Tl3SbBr6 (space group Fm-3m) / WC / harmonic mean of the directional hole effective masses 0.039 m_e
KRbLaBiSe4 (space group P2/m) / PBEsol (remark: doubtful) / harmonic mean of the directional hole effective masses 0.809 m_e
LiAgC2 (space group P-6m2) / MN15-L / harmonic mean of the directional hole effective masses 1.303 m_e
Al4PAsSb2 (space group I-4) / BEEF-vdW / harmonic mean of the directional hole effective masses 0.270 m_e
Mg5ZnS3Se3 (space group R3) / PBEsol / harmonic mean of the directional hole effective masses 0.618 m_e
RbCsAuBi (space group Ama2) / mBEEF (remark: doubtful) / harmonic mean of the directional hole effective masses 1.451 m_e
Cs2AuCuTe2 (space group C2/m) / PBEsol (remark: doubtful) / harmonic mean of the directional hole effective masses 0.364 m_e
C6H8N10O10 (space group P-1), -0.5% equibiaxial strain in (001) / rVV10 (remark: doubtful) / harmonic mean of the directional hole effective masses 2.650 m_e
AlB2P2As (space group I-4m2) / TASK / harmonic mean of the directional hole effective masses 0.274 m_e